DFT results

Calculations on Cl<sub>Se</sub> in GeIrSe (P2<sub>1</sub>) (2a (0.34, 0.26, 0.94), allowed μ<sub>i</sub> giving the lowest defect ΔH<sub>f</sub>) with r²SCAN with HSE06 band edges yield a formation energy with Fermi level at valence band top (charge +1) of 0.39 eV, a formation energy with Fermi level at valence band top (charge 0) of 1.13 eV and a formation energy with Fermi level at valence band top (charge -1) of 2.00 eV.
Calculations on Mg on Al's site in Zn3GaAlSe6 (R3) (in the growth that favours it most) with r²SCAN with HSE06 band edges (remark: further charges may be stable) yield a formation energy with Fermi level at valence band top (charge +1) of 1.71 eV, a formation energy with Fermi level at valence band top (charge 0) of 0.86 eV and a formation energy with Fermi level at valence band top (charge -1) of 1.32 eV.
With r²SCAN with HSE06 band edges, we obtain for V<sub>O</sub> in AuAsO<sub>4</sub> (C2/c) (8f site at (0.18, 0.09, 0.78), in equilibrium with the host's decomposition products) (remark: further charges may be stable) a formation energy with Fermi level at valence band top (charge +1) of 1.51 eV, a formation energy with Fermi level at valence band top (charge 0) of 1.27 eV and a formation energy with Fermi level at valence band top (charge -1) of 4.39 eV.
Calculations on N<sub>P</sub> in zinc-blende AlP (at the allowed chemical potentials that minimize its formation energy) with r²SCAN with HSE06 band edges yield a formation energy with Fermi level at valence band top (charge 0) of 1.71 eV and a formation energy with Fermi level at valence band top (charge -1) of 4.67 eV.
With r²SCAN+rVV10 with HSE06 band edges, we obtain for B on Si's site in orthorhombic SiSe2 (Ibam) (in the growth that favours it most) a formation energy with Fermi level at valence band top (charge +1) of 1.64 eV, a formation energy with Fermi level at valence band top (charge 0) of 1.03 eV and a formation energy with Fermi level at valence band top (charge -1) of 1.93 eV.
With r²SCAN with HSE06 band edges, we obtain for V<sub>Bi</sub> in Bi<sub>4</sub>O<sub>7</sub> (P-1) (chemical potentials from equilibrium with the compound's decomposition products, position 2i, (x, y, z) = (0.48, 0.01, 0.76)) (remark: From another starting structure this defect rearranged the whole cell, so a lower form exists, its energies are upper limits, and its levels may be wrong) a formation energy with Fermi level at valence band top (charge -1) of 3.86 eV.
With r²SCAN+rVV10 with HSE06 band edges, we obtain for Co on Ca's site in Ca2SiSe4 (Pnma) (site 4a at 0 0 0, in the growth that favours it most) a formation energy with Fermi level at valence band top (charge +2) of 0.27 eV, a formation energy with Fermi level at valence band top (charge +1) of 0.00 eV, a formation energy with Fermi level at valence band top (charge 0) of 0.61 eV and a formation energy with Fermi level at valence band top (charge -1) of 3.00 eV.
With r²SCAN+rVV10 with HSE06 band edges, we obtain for P<sub>S</sub> in 3R-WS<sub>2</sub> (3a (0, 0, 0.42), allowed μ<sub>i</sub> giving the lowest defect ΔH<sub>f</sub>) a formation energy with Fermi level at valence band top (charge 0) of 1.14 eV and a formation energy with Fermi level at valence band top (charge -1) of 1.23 eV.
With r²SCAN with HSE06 band edges, we obtain for Li<sub>Zn</sub> in BaZnPF (P4/nmm) (at the allowed chemical potentials that minimize its formation energy) a formation energy with Fermi level at valence band top (charge 0) of 0.44 eV and a formation energy with Fermi level at valence band top (charge -1) of 0.49 eV.
Calculations on Cu<sub>i</sub> in alpha-SnO (at the allowed chemical potentials that minimize its formation energy) with r²SCAN+rVV10 with HSE06 band edges yield a formation energy with Fermi level at valence band top (charge +1) of 1.71 eV and a formation energy with Fermi level at valence band top (charge 0) of 1.97 eV.
Calculations on Ho<sub>Cd</sub> in CsHoCdTe<sub>3</sub> (Cmcm) (at the allowed chemical potentials that minimize its formation energy) with r²SCAN+rVV10 with HSE06 band edges (remark: further charges may be stable) yield a formation energy with Fermi level at valence band top (charge +1) of 0.09 eV and a formation energy with Fermi level at valence band top (charge -1) of 4.08 eV.
Calculations on S<sub>Se</sub> in CsTeSe<sub>3</sub> (P2<sub>1</sub>/c) (crystallographic site 4e at (0.12, 0.6, 0.47), synthesis conditions most favoring the defect) with r²SCAN+rVV10 with HSE06 band edges (remark: further charges may be stable) yield a formation energy with Fermi level at valence band top (charge +2) of 1.00 eV, a formation energy with Fermi level at valence band top (charge 0) of 0.05 eV and a formation energy with Fermi level at valence band top (charge -2) of 1.84 eV.
With r²SCAN with HSE06 band edges, we obtain for O<sub>i</sub> in Sr<sub>3</sub>WO<sub>6</sub> (R-3) (at the allowed chemical potentials that minimize its formation energy) a formation energy with Fermi level at valence band top (charge +2) of -0.22 eV, a formation energy with Fermi level at valence band top (charge +1) of 0.35 eV, a formation energy with Fermi level at valence band top (charge 0) of 1.70 eV, a formation energy with Fermi level at valence band top (charge -1) of 4.49 eV and a formation energy with Fermi level at valence band top (charge -2) of 7.03 eV.
With r²SCAN with HSE06 band edges, we obtain for Mg<sub>Ga</sub> in Ga<sub>4</sub>As<sub>3</sub>P (P-43m) (at the allowed chemical potentials that minimize its formation energy) a formation energy with Fermi level at valence band top (charge 0) of 1.13 eV and a formation energy with Fermi level at valence band top (charge -1) of 1.16 eV.
With r²SCAN with HSE06 band edges, we obtain for O<sub>i</sub> in MgGa<sub>2</sub>O<sub>4</sub> (P4<sub>1</sub>22) (at the allowed chemical potentials that minimize its formation energy) (remark: further charges may be stable) a formation energy with Fermi level at valence band top (charge +1) of 2.34 eV, a formation energy with Fermi level at valence band top (charge 0) of 3.80 eV, a formation energy with Fermi level at valence band top (charge -1) of 7.84 eV and a formation energy with Fermi level at valence band top (charge -2) of 11.89 eV.
With r²SCAN with HSE06 band edges, we obtain for O vacancy in Ca2Sb2O7 (Imma) (site 8h at 0 0.09 0.27, in the growth that favours it most) (remark: further charges may be stable) a formation energy with Fermi level at valence band top (charge +2) of -3.36 eV, a formation energy with Fermi level at valence band top (charge +1) of -0.92 eV and a formation energy with Fermi level at valence band top (charge 0) of 1.44 eV.
With r²SCAN with HSE06 band edges, we obtain for Mg<sub>Al</sub> in rhombohedral AlF<sub>3</sub> (at the allowed chemical potentials that minimize its formation energy) (remark: further charges may be stable) a formation energy with Fermi level at valence band top (charge 0) of 1.11 eV and a formation energy with Fermi level at valence band top (charge -1) of 4.28 eV.
With r²SCAN with HSE06 band edges, we obtain for P<sub>Si</sub> in La<sub>2</sub>SiO<sub>5</sub> (C2/c) (Wyckoff position 8f (0.17, 0.4, 0.56), at the chemical potential limit most favorable to the defect) (remark: further charges may be stable) a formation energy with Fermi level at valence band top (charge +1) of -3.44 eV and a formation energy with Fermi level at valence band top (charge -1) of 6.10 eV.
With r²SCAN with HSE06 band edges, we obtain for Sn on Sb's site in Na2Sb4O7 (C2/c) (site 8f at 0.14 0.25 0.68, in the growth that favours it most) a formation energy with Fermi level at valence band top (charge 0) of 1.70 eV and a formation energy with Fermi level at valence band top (charge -1) of 3.11 eV.
With r²SCAN with HSE06 band edges, we obtain for O<sub>i</sub> in monoclinic ZrO<sub>2</sub> (P2<sub>1</sub>/c) (at the allowed chemical potentials that minimize its formation energy) a formation energy with Fermi level at valence band top (charge +2) of 0.75 eV, a formation energy with Fermi level at valence band top (charge +1) of 1.59 eV, a formation energy with Fermi level at valence band top (charge -1) of 5.28 eV and a formation energy with Fermi level at valence band top (charge -2) of 7.38 eV.
With r²SCAN with HSE06 band edges, we obtain for In<sub>Zn</sub> in Zn<sub>3</sub>O(SO<sub>4</sub>)<sub>2</sub> (P2<sub>1</sub>/m) (2a (0, 0, 0), allowed μ<sub>i</sub> giving the lowest defect ΔH<sub>f</sub>) a formation energy with Fermi level at valence band top (charge +1) of -2.21 eV, a formation energy with Fermi level at valence band top (charge 0) of 2.55 eV and a formation energy with Fermi level at valence band top (charge -1) of 6.44 eV.
Calculations on a Ce dopant on a Pb site in orthorhombic Rb2Li14Pb3O14 (Immm, no. 71) (site 4i at 0 0 0.23, in the growth that favours it most) with r²SCAN with HSE06 band edges yield a formation energy with Fermi level at valence band top (charge +1) of -0.84 eV and a formation energy with Fermi level at valence band top (charge 0) of -0.05 eV.
With r²SCAN with HSE06 band edges, we obtain for V<sub>S</sub> in Cu<sub>2</sub>ZnSiTeS<sub>3</sub> (Cm) (2a (0.86, 0, 0.71), allowed μ<sub>i</sub> giving the lowest defect ΔH<sub>f</sub>) (remark: further charges may be stable) a formation energy with Fermi level at valence band top (charge 0) of 1.53 eV.
With r²SCAN with HSE06 band edges, we obtain for F on S's site in Ir2S3 (Pbcn) (site 4c at 0 0.55 0.25, in the growth that favours it most) (remark: further charges may be stable) a formation energy with Fermi level at valence band top (charge +1) of 0.15 eV and a formation energy with Fermi level at valence band top (charge -1) of 3.02 eV.
With r²SCAN+rVV10 with HSE06 band edges, we obtain for Sb<sub>i</sub> in GaAlSb<sub>2</sub> (R3m) (at the allowed chemical potentials that minimize its formation energy) a formation energy with Fermi level at valence band top (charge +1) of 2.97 eV, a formation energy with Fermi level at valence band top (charge 0) of 3.51 eV, a formation energy with Fermi level at valence band top (charge -1) of 4.11 eV, a formation energy with Fermi level at valence band top (charge -2) of 5.88 eV and a formation energy with Fermi level at valence band top (charge -3) of 6.80 eV.
Calculations on Sb<sub>i</sub> in Na<sub>2</sub>AuSb (Cmcm) (at the allowed chemical potentials that minimize its formation energy) with r²SCAN+rVV10 with HSE06 band edges yield a formation energy with Fermi level at valence band top (charge +3) of 1.97 eV, a formation energy with Fermi level at valence band top (charge +2) of 1.69 eV, a formation energy with Fermi level at valence band top (charge +1) of 1.66 eV, a formation energy with Fermi level at valence band top (charge 0) of 2.27 eV and a formation energy with Fermi level at valence band top (charge -1) of 3.03 eV.
Calculations on Mn<sub>Cu</sub> in Y<sub>3</sub>CuGeS<sub>7</sub> (P6<sub>3</sub>) (at the allowed chemical potentials that minimize its formation energy) with r²SCAN with HSE06 band edges (remark: further charges may be stable) yield a formation energy with Fermi level at valence band top (charge 0) of 1.70 eV, a formation energy with Fermi level at valence band top (charge -1) of 4.09 eV and a formation energy with Fermi level at valence band top (charge -2) of 6.99 eV.
Calculations on V<sub>O</sub> in yavapaiite-type BaSn(PO<sub>4</sub>)<sub>2</sub> (Wyckoff position 4i (0.31, 0, 0.88), at the chemical potential limit that most favours the defect) with r²SCAN with HSE06 band edges (remark: further charges may be stable) yield a formation energy with Fermi level at valence band top (charge +1) of -1.05 eV and a formation energy with Fermi level at valence band top (charge 0) of 1.46 eV.
With r²SCAN with HSE06 band edges, we obtain for P<sub>Si</sub> in clinopyroxene CaMgSi<sub>2</sub>O<sub>6</sub> (at the allowed chemical potentials that minimize its formation energy) (remark: further charges may be stable) a formation energy with Fermi level at valence band top (charge +1) of -3.08 eV and a formation energy with Fermi level at valence band top (charge -1) of 6.94 eV.
Calculations on In on Cd's site in Rb2Cd(SeO3)2 (R-3m) (in the growth that favours it most) with r²SCAN with HSE06 band edges yield a formation energy with Fermi level at valence band top (charge +1) of -2.49 eV, a formation energy with Fermi level at valence band top (charge 0) of 1.93 eV and a formation energy with Fermi level at valence band top (charge -1) of 5.47 eV.
Calculations on C on P's site in Ba3Si4P6 (P21/m) (site 4f at 0.29 0.0 0.18, in the growth that favours it most) with r²SCAN with HSE06 band edges yield a formation energy with Fermi level at valence band top (charge +1) of 2.07 eV, a formation energy with Fermi level at valence band top (charge 0) of 2.81 eV and a formation energy with Fermi level at valence band top (charge -1) of 3.14 eV.
Calculations on O on Se's site in Ba2TeSe2 (I4/mmm) (in the growth that favours it most) with r²SCAN+rVV10 with HSE06 band edges (remark: further charges may be stable) yield a formation energy with Fermi level at valence band top (charge +2) of 1.95 eV, a formation energy with Fermi level at valence band top (charge +1) of 1.24 eV and a formation energy with Fermi level at valence band top (charge 0) of 1.25 eV.